Q: What does r²SCAN give for the YZnSn2 (112) surface in #129 (terminated by Sn over Y2Zn2Sn2)?
A: The γ_surf is 0.80 J m-2.